{"formula": "IrYLa", "sg": "C2/m", "xc": "DFT (r2SCAN)", "Fermi-level density of states g(EF) in the presence of SOC [per eV per atom]": 1.00, "cohesive energy Ec including the spin-orbit interaction [eV atom⁻¹]": 5.45}
{"formula": "FeCrSb4", "sg": "P2/m", "xc": "DFT (r2SCAN)", "Fermi-level density of states g(EF) in the presence of SOC [per eV per atom]": 0.53}
{"formula": "Co6Hf5Mg", "sg": "Immm", "xc": "DFT (r2SCAN)", "Fermi-level density of states g(EF) in the presence of SOC [per eV per atom]": 0.31, "cohesive energy Ec including the spin-orbit interaction [eV atom⁻¹]": 5.32}
{"formula": "PtTi3N", "sg": "R-3c", "xc": "DFT (r2SCAN)", "Fermi-level density of states g(EF) in the presence of SOC [per eV per atom]": 0.55, "cohesive energy Ec including the spin-orbit interaction [eV atom⁻¹]": 6.14}
{"formula": "Sn4RhNi2", "sg": "R-3m", "xc": "DFT (r2SCAN)", "Fermi-level density of states g(EF) in the presence of SOC [per eV per atom]": 0.37}
{"formula": "Ta3NiB3", "sg": "Cmcm", "xc": "DFT (r2SCAN)", "Fermi-level density of states g(EF) in the presence of SOC [per eV per atom]": 0.46, "cohesive energy Ec including the spin-orbit interaction [eV atom⁻¹]": 7.30}
{"formula": "AuPd3B", "sg": "Amm2", "xc": "DFT (r2SCAN)", "Fermi-level density of states g(EF) in the presence of SOC [per eV per atom]": 0.34}
{"formula": "ZrCuKTe2S", "sg": "Cmcm", "xc": "r²SCAN+rVV10", "Fermi-level density of states g(EF) in the presence of SOC [per eV per atom]": 0.03}
{"formula": "Mg4Ir2InGe", "sg": "P-6m2", "xc": "DFT (r2SCAN)", "Fermi-level density of states g(EF) in the presence of SOC [per eV per atom]": 0.54}
{"formula": "Pt9Nb2Mg", "sg": "P4/mmm", "xc": "DFT (r2SCAN)", "Fermi-level density of states g(EF) in the presence of SOC [per eV per atom]": 0.20, "cohesive energy Ec including the spin-orbit interaction [eV atom⁻¹]": 5.75}
{"formula": "Bi3Pd5Ba2", "sg": "Ibam", "xc": "r²SCAN+rVV10", "Fermi-level density of states g(EF) in the presence of SOC [per eV per atom]": 0.65}
{"formula": "SrAu10Ge2", "sg": "Fmmm", "xc": "DFT (r2SCAN)", "Fermi-level density of states g(EF) in the presence of SOC [per eV per atom]": 0.34}